Simulation summary

- monoclinic BaSnO₂ (100) surface [P2₁/c], top layer Sn, then O: r2SCAN specific surface energy 0.96 J/m²
- rhombohedral YAgTeS (10-11) surface [R-3m], top layer Te, then Ag: r2SCAN+rVV10 specific surface energy 0.72 J/m²
- orthorhombic LiIn₃AlAs₃Se₂ (001) surface [Imm2]: r2SCAN+rVV10 specific surface energy 0.48 J/m²
- trigonal Cd₅P₂I₄ (10-12) surface [P31m]: r2SCAN+rVV10 specific surface energy 0.33 J/m²